When electrons in the conduction band of Rb$_{2}$C$_{6}$O$_{4}$Br$_{2}$·2H$_{2}$O (P2$_{1}$/c) is calculated with r2SCAN + spin-orbit coupling (remark: The undoped crystal's own electrons and holes change the coefficient by 10 μV/K or more up to 10¹⁸ per cm³ at 900 K, and the second set's often at heavier doping and lower temperature too. Those values hang on the gap, and on giving electrons and holes the same relaxation time. r2SCAN usually makes a gap too narrow. HSE06 gives these bands a gap of 2.29 eV; The electrons are so heavy that they may hop rather than move in bands, which the calculation assumes), the maximum PF/τ at room temperature is 4.7 ×10¹⁰ W/(m K² s), the maximum PF/τ at 600 K is 5.5 ×10¹⁰ W/(m K² s) and the maximum PF/τ at 900 K is 5.0 ×10¹⁰ W/(m K² s).

When Co$_{4}$Ge$_{5}$ (P2$_{1}$/m) is calculated with r2SCAN, the maximum ρλ over the transport axes is 103 ×10⁻¹⁶ Ω m².

We ran r2SCAN on Ho$_{3}$Ag$_{3}$Ga$_{8}$ (Immm) and found that its elastic constant C$_{44}$ is 62.3 GPa, its elastic constant C$_{55}$ is 47.8 GPa and its elastic constant C$_{66}$ is 70.3 GPa.

When RaWO4 (I41/a) is calculated with r2SCAN, the calculated band gap E$_{g}$ is 5.3 eV.

When RbNaHfS3 (C2/c) is calculated with r2SCAN+rVV10, the E$_{hull}$ is 36 meV/atom, the cohesion energy is 4.67 eV/atom, the density ρ is 4.00 g/cm3 and the heat of formation with spin-orbit effects included is -1.693 eV/atom.

We ran r2SCAN + spin-orbit coupling on Na3GaB4O9 (P21/m) and found that its spin splitting of the valence band is 0.00 meV, its valence-band spin-splitting coefficient α is 0.00 eV Å, its SOC-induced conduction-band spin splitting is 0.00 meV and its conduction-band spin-splitting coefficient α is 0.00 eV Å.

We ran r2SCAN on CuZn$_{2}$IrO$_{6}$ (P2$_{1}$/c) and found that its n-type DOS effective mass is 5.5 m_0, its conduction-band effective DOS at room temperature is 3.2e+20 cm⁻³, its CB1–CB2 separation within the CBM spin channel is 0.00 eV, its effective mass of holes is 2.8 m_0, its hole DOS effective mass is 3.1 m_0 and its VB effective density of states at room temperature is 1.4e+20 cm⁻³.

We ran r2SCAN+rVV10 on Ni(SCN)$_{2}$ (nickel thiocyanate) (C2/m) and found that its shortest C–N bond length is 1.16 Å, its shortest C–S bond length is 1.64 Å and its shortest Ni–N bond length is 1.95 Å.

When AlAsS$_{4}$ (I$\bar{4}$) is calculated with r2SCAN+D4, the formation enthalpy is -0.6 eV/atom.

We ran r2SCAN on the 119Sn Mössbauer spectrum of Y2Co2Sn (Cmmm) and found that its δ(Sn) relative to CaSnO$_{3}$ or SnO$_{2}$ is 1.89 mm/s, its quadrupole splitting ΔE$_{Q}$ of Sn is 1.10 mm/s, its electric field gradient (EFG) V$_{zz}$ at tin nuclei is -12.9 ×10²¹ V/m² and its asymmetry parameter η of the Sn EFG tensor is 0.38.

We ran r2SCAN shifted to the HSE06 gap on AgBiF$_{4}$ (I4$_{1}$md) and found that its long-wavelength limit of the optical refractive index n$_{∞}$ is 1.66, its electronic dielectric constant is 2.76, its refractive index at 589 nm is 1.69, its birefringence in the long-wavelength limit is 0.025, its Δn(589 nm) is 0.025 and its Abbe number (ν$_{d}$) is 35.

We ran r2SCAN+rVV10 on Cs$_{3}$Ac$_{2}$NpSe$_{6}$ (C2/m) and found that its electron effective mass at 5° from the a axis is 0.50 m_0, its electron mass parallel to the b-axis is 0.52 m_0 and its m$_{e}$* (5° from c*) is 0.61 m_0.

When Cd$_{5}$HgO$_{6}$ (C2/m) is calculated with SevenNet-0+D3(BJ) (machine-learned potential), the V/N is 14 Å3/atom.

When SrZrN$_{2}$ (R$\bar{3}$m) (+3.6% biaxial strain in the (0001) plane) is calculated with r2SCAN0, the calculated lowest direct bandgap is 2.626 eV.

When Ca$_{2}$MgInN (P4/mmm) is calculated with r2SCAN, the compression modulus is 58 GPa.

We ran HISS on SrMgS2O8 (R-3) (+3% biaxial strain in the (0001) plane, other dimensions held) and found that its softest optical mode frequency at q = 0 (negative if unstable) is 48.67 cm^-1.

When a missing copper atom (VCu) in stannite Cu$_{2}$ZnSiTe$_{4}$ is calculated with HSE06, the ε(0/-) − E$_{v}$ is 0.04 eV and the E$_{c}$ − ε(0/-) is 1.10 eV.

We ran r2SCAN on Ni$_{3}$Sn$_{4}$ (C2/m) and found that its mean force-constant self-term for Ni is 107 N/m and its mean force-constant self-term for Sn is 119 N/m.

We ran r2SCAN on a self-trapped hole in Ag2ScInO4 (P-3m1) (remark: no self-trapped carrier was found) and found that its stabilisation energy of the self-trapped state is 0.00 eV.

When CrCo$_{2}$B$_{4}$ (Immm) is calculated with r2SCAN (remark: metallic, and in good metals electrons carry most of the heat), the Pugh's ductility index (B/G) is 1.59, the longitudinal sound velocity is 9.04 km/s, the shear wave velocity is 5.29 km/s, the mean acoustic wave velocity is 5.86 km/s, the Debye temperature T$_{D}$ is 890 K and the glass limit of κ$_{lat}$ is 2.8 W/m·K.

We ran r2SCAN on La2Au3Ga4Ge (P-4m2) and found that its hyperbolic bandwidth is 0.00 eV and its mean ε2 over 800–2500 nm (interband only, no Drude term) is 37.

When Sc$_{5}$HfRh$_{4}$ (P4/mmm) is calculated with r2SCAN, the V/N is 18 Å3/atom.

We ran MACE-MPA-0 (machine-learned potential) on Nb8Fe (I4/mmm) and found that its Hill-averaged shear modulus G$_{H}$ is 33.46 GPa, its E$_{Hill}$ is 94.71 GPa, its C$_{11}$ is 288.2 GPa, its C$_{12}$ is 137.2 GPa, its C$_{13}$ is 138.6 GPa and its C$_{33}$ is 271.1 GPa.

We ran r2SCAN on Er6Ni2Ga (Immm) and found that its formation enthalpy is -0.4 eV/atom.

In experiments on Ca2Nb2O7 (monoclinic, P21), the static permittivity is 45 (constant strain, 33 component). When Ca$_{2}$Nb$_{2}$O$_{7}$ (calcium pyroniobate) (C2/m) is calculated with r2SCAN, the static dielectric constant is 11.

We ran r2SCAN on Ta$_{3}$Pd$_{2}$Pt$_{2}$ (Cmmm) and found that its unscreened Drude plasma frequency ħω_p is 5.06 eV, its minimum unscreened ħω_p over polarizations is 2.73 eV, its lowest bulk plasmon energy is 13.94 eV, its plasmonic figure of merit −ε′/ε″ at 633 nm is 0.23, its absorptance averaged over the solar spectrum in the opaque limit is 36 % and its visible light transmittance of a 10 nm film is 20 %.

We ran HSE06 + spin-orbit coupling on CuSnSbSe3 (P21/m) and found that its undoped electrical conductivity over relaxation time at room temperature is 1.4e-05 ×10¹⁸ per Ω m s, its undoped electrical conductivity over relaxation time at 600 K is 0.025 ×10¹⁸ per Ω m s and its undoped electrical conductivity over relaxation time at 900 K is 0.38 ×10¹⁸ per Ω m s.

When Mg3VO4 (Cmmm) is calculated with HSE06, the electronic dielectric constant is 3.46, the refraction index is 1.86, the double refraction is 0.082, the reflectance R (hν < E$_{g}$) is 0.090 and the electronic polarizability volume is 8.18 Å³ per formula unit.

We ran r2SCAN+rVV10 on LiSn$_{3}$I$_{8}$ (R$\bar{3}$m) and found that its density of states at the Fermi energy including spin-orbit interaction is 0.74 per eV per atom.

We ran r2SCAN+rVV10 on Sr$_{2}$Au$_{4}$SnSb$_{3}$ (P$\bar{4}$m2) and found that its shortest Au–Sb bond length is 2.65 Å, its shortest Au–Sn bond length is 2.82 Å and its shortest Sr–Sb bond length is 3.54 Å.

When Rb$_{2}$NaNpCl$_{6}$ (P2$_{1}$/c) is calculated with r2SCAN+U, the Na NQCC (absolute value) is 0.335 MHz and the maximum sodium nuclear quadrupole resonance (NQR) frequency is 0.184 MHz.

We ran r2SCAN on Cs4Au2Cl (Fdd2) and found that its E$_{hull}$ is 60 meV/atom, its cohesion energy is 2.35 eV/atom, its density ρ is 4.26 g/cm3 and its heat of formation with spin-orbit effects included is -0.765 eV/atom.